First-principles data

crystal & symmetry & functional & conventional cell volume [Å³] & number of atoms in the cell \\
\hline
Ba3Mn2Fe2O8 & P1 & DFT (r2SCAN) & 248.7 & 15 \\